At the PET-OMAD-S (machine-learned potential) level, NbWB (niobium tungsten boride) (#63) shows a volume of the conventional unit cell (Z = 4) of 152.6 Å³. According to DFT (PBE), Al5P2As2Sb (#119) has a volume of the conventional unit cell of 472.4 Å³ and a number of formula units Z of 2. According to DFT (PBE), TiNiSi (F-43m) has a unit-cell volume of 173.3 Å³, a number of formula units Z of 4 and a volume per atom of 14.44 Å³. At the r2SCAN+U level, double perovskite Ba2MnMoO6 (Fm-3m) shows a unit cell volume of 551.6 Å³ and a number of formula units Z of 4. At the DFT (r2SCAN) level, Ti3Ag2Ge3 (titanium silver germanide) (#1) shows a volume of the unit cell of 1340 Å³, a number of atoms in the cell of 80 and a volume per atom of 16.75 Å³. According to DFT (PBEsol), YTi2 (R-3m) has a unit cell volume (hexagonal axes) of 186.2 Å³ and a number of formula units Z of 3. At the DFT (PBEsol) level, BaGaSnH (barium gallium tin hydride) (#156) shows a unit cell volume (Z = 1) of 92.60 Å³. According to PBE+U, CsInV2O7 (P2/c) has a volume of the unit cell of 332.6 Å³ and a number of atoms in the cell of 22. At the DFT (LDA) level, bcc Ta shows a cell volume V of 34.38 Å³ and a number of atoms in the cell of 2. According to DFT (r2SCAN), Pb2O3 (lead oxide) (#14) has a cell volume (Z = 4) of 312.6 Å³. At the DFT (r2SCAN) level, Li3AcSb2 (lithium actinium antimonide) (#164) shows a unit cell volume of 147.7 Å³ and a number of formula units Z of 1. At the DFT (PBEsol) level, B20 RuSi shows a cell volume (8 atoms) of 103.7 Å³ and a volume per atom of 12.96 Å³.